## Ti7Sn4 [R-3m]
r2SCAN results
first-neighbor distance r(Ti–Sn): 2.73 Å
smallest titanium–titanium separation d_min: 2.80 Å

## Cl6 In1 Na1 Np1 [P-31c]
r2SCAN+rVV10 results
first-neighbor distance r(Np–Cl): 2.62 Å
first-neighbor distance r(Na–Cl): 2.77 Å
first-neighbor distance r(In–Cl): 3.10 Å

## La3MgO [Pmmm]
r2SCAN+rVV10 results
first-neighbor distance r(La–O): 2.51 Å
first-neighbor distance r(La–Mg): 3.61 Å

## Cs2 F6 Pu1 [P-3m1]
r2SCAN results
first-neighbor distance r(Pu–F): 2.16 Å
first-neighbor distance r(Cs–F): 3.06 Å

## Ni1 O4 Sb1 [I41md]
r2SCAN+U results
first-neighbor distance r(Ni–O): 1.91 Å
first-neighbor distance r(Sb–O): 1.97 Å

## Ni1 Rh4 [Immm]
r2SCAN results
smallest rhodium–rhodium separation d_min: 2.56 Å
first-neighbor distance r(Ni–Rh): 2.62 Å

## Ga2GeS4 [Cccm]
r2SCAN results
first-neighbor distance r(Ga–S): 2.27 Å
first-neighbor distance r(Ge–S): 2.92 Å

## LiScMo2O8 [P-3m1]
r2SCAN results
first-neighbor distance r(Mo–O): 1.70 Å
first-neighbor distance r(Sc–O): 2.09 Å
first-neighbor distance r(Li–O): 2.28 Å

## Au3 Ga1 Sr2 Zn4 [P-4m2]
r2SCAN results
first-neighbor distance r(Au–Zn): 2.59 Å
first-neighbor distance r(Zn–Ga): 2.60 Å
first-neighbor distance r(Sr–Zn): 3.37 Å

## Mg2 Pt3 Zn1 [Cmmm]
r2SCAN results
first-neighbor distance r(Pt–Zn): 2.66 Å
first-neighbor distance r(Mg–Pt): 2.68 Å

## Tl3Tb2HoTe6 [C2/m]
r2SCAN+rVV10 results
first-neighbor distance r(Ho–Te): 3.07 Å
first-neighbor distance r(Tb–Te): 3.09 Å
first-neighbor distance r(Tl–Te): 3.42 Å

## Ca1 Cl12 Sn5 [C2/m]
r2SCAN+rVV10 results
first-neighbor distance r(Ca–Cl): 2.75 Å
first-neighbor distance r(Sn–Cl): 2.85 Å

## Cr1 Mn1 O6 Y2 [P21/c]
r2SCAN+U results
first-neighbor distance r(Mn–O): 1.90 Å
first-neighbor distance r(Cr–O): 1.96 Å
first-neighbor distance r(Y–O): 2.25 Å

## Ba2 Ga3 Rh2 [C2/m]
r2SCAN results
first-neighbor distance r(Rh–Ga): 2.53 Å
first-neighbor distance r(Ba–Rh): 3.09 Å

## Cu2 Rb2 Se4 Zr1 [C2/m]
r2SCAN+rVV10 results
first-neighbor distance r(Cu–Se): 2.43 Å
first-neighbor distance r(Zr–Se): 2.72 Å
first-neighbor distance r(Rb–Se): 3.35 Å

## SrCaSn [P4/nmm]
r2SCAN results
first-neighbor distance r(Ca–Sn): 3.22 Å
first-neighbor distance r(Sr–Sn): 3.35 Å